Computed values

zinc blende CuBr by HSE06 => conventional cell volume 188.6 Å³, number of atoms in the cell 8
monoclinic C3BrN (P2_1/m) by HSE06+D3 => volume of the conventional unit cell (10 atoms) 204.1 Å³
orthorhombic ordered NiGe0.5Si0.5 (Pmn2_1) by SevenNet-0 (machine-learned potential) => unit cell volume 103.2 Å³, number of atoms in the cell 8, volume per atom 12.90 Å³
orthorhombic BaZnCdGa2 (Imm2) by HSE12s => unit cell volume (10 atoms) 242.2 Å³, volume per atom 24.22 Å³
Li2BiTaO6 (R3) by r²SCAN+rVV10 => volume of the conventional unit cell (hexagonal axes) 653.4 Å³, number of formula units Z 6
Hg2In4O2SeS4Cl2 (Pm) by r²SCAN+rVV10 => unit-cell volume 705.6 Å³, number of atoms in the cell 30
Au2P2SeS3 (P1) by r²SCAN+D3(BJ) => unit-cell volume 176.9 Å³, number of atoms in the cell 8
rhombohedral Pb3CdS2Se2 (R3m) by r2SCAN => unit cell volume (hexagonal axes) 631.7 Å³, number of atoms in the cell 24, volume per atom 26.32 Å³
2H-WTe2 by PBE+rVV10L => unit cell volume (Z = 2) 153.2 Å³
cubic Laves phase GdFe2 by optB88-vdW => unit cell volume 381.8 Å³, number of atoms in the cell 24
4H(b)-TaSe2 by r²SCAN+D4 => unit cell volume 268.9 Å³, number of formula units Z 4
trigonal Ir2PtNi (P3m1) by PBEsol => cell volume V (Z = 1) 54.33 Å³
NaOsO3 (Pnma) by MS2 => cell volume (20 atoms) 215.2 Å³
monoclinic Mg3Co5O8 (Pm) by rigid-ion Morse (force field) (remark: not the ground state) => unit cell volume (Z = 1) 192.2 Å³
cubic TiNb2Al (F-43m) by r2SCAN => unit cell volume 274.4 Å³, number of formula units Z 4
PtCu2Al4 (Cmmm) by LDA => cell volume V (Z = 2) 198.0 Å³, volume per atom 14.14 Å³